DFT results

crystal	space group	method	result
Ge3 O1 Ti4	Cmmm	PBEsol	unit cell volume (16 atoms) 243.2 Å³
Cr1 Ir1 Zn7	Imm2	PBEsol	unit cell volume (Z = 2) 244.1 Å³; volume per atom 13.56 Å³
zinc-blende BAs	-	PBE	unit cell volume 112.1 Å³; number of formula units Z 4
Nb1 Pb1 S3	Pm-3m	PBEsol	unit cell volume 109.3 Å³; number of formula units Z 1; volume per atom 21.87 Å³